DFT results

| Compound | Symmetry | Theory | Result |
|---|---|---|---|
| TaNb2W3 | P2/m | r²SCAN+SOC | volume of the conventional unit cell (6 atoms) 100.6 Å³ |
| CoAl3O6 | R3 | r²SCAN+U | conventional cell volume (hexagonal axes) 255.6 Å³; number of formula units Z 3; volume per atom 8.520 Å³ |
| TiCoMo | Imma | DFT-PBEsol | unit cell volume (Z = 4) 169.0 Å³ |
| LiCd2ScTe4 | I-42m | DFT-PBEsol | unit cell volume 533.4 Å³; number of formula units Z 2 |